Calculated properties

Task: estimate the r2SCAN0 result for Sr7MgPt8F48 (R-3).
Answer: total spin moment 0.00 μB per formula unit

Task: estimate the LDA result for trigonal WReS3Se (No. 156).
Answer: M_tot 0.35 μB per formula unit

Task: estimate the r2SCAN result for Zr3GaO (Cmcm).
Answer: total spin moment 0.00 μB/formula unit

Task: estimate the PBE result for Zr2FeNiGa2 (Pmn21).
Answer: M_tot 0.00 μB per formula unit

Q: What does HSE03 give for tetragonal RuCo2NiAl4 (No. 123) (remark: another spin order may be lower)?
A: The magnetic moment per formula unit is 1.65 μB.

Task: estimate the vdW-DF-cx result for EuGe2-type barium disilicide.
Answer: total spin moment per formula unit 0.00 μB

Q: What does r2SCAN give for Fe2Cr2O7 (C2/m) (remark: another spin order may be lower)?
A: The magnetic moment is 14.00 μB per formula unit.

Q: What does r2SCAN+rVV10 give for rhombohedral Cd2TeSe (No. 160)?
A: The magnetic moment is 0.00 μB/formula unit.

Task: estimate the r2SCAN result for rhombohedral La6Ce3N10 (No. 160).
Answer: magnetic moment per formula unit 0.00 μB

Task: estimate the r2SCAN+rVV10 result for La2(CN2)NCl (Cmmm).
Answer: total spin moment 0.00 μB per formula unit

Q: What does HSE06 give for orthorhombic La4CoO8 (No. 65) (remark: the magnetic order is undecided)?
A: The total spin moment is 0.00 μB/formula unit.

Q: What does r2SCAN give for trigonal Th2AmO6 (No. 164)?
A: The total magnetic moment is 0.00 μB/formula unit.

Task: estimate the r2SCAN+rVV10 result for rhombohedral barium iodide (No. 160).
Answer: net moment per formula unit 0.00 μB

Q: What does r2SCAN give for tetragonal LaZn3Al (No. 119)?
A: The magnetic moment is 0.00 μB per formula unit.

Task: estimate the r2SCAN+rVV10 result for cubic Co2NiGa (No. 216) (remark: another spin order may be lower).
Answer: magnetic moment 3.97 μB per formula unit

Task: estimate the r2SCAN result for Zr8Tc (C2/m).
Answer: net moment per formula unit 0.00 μB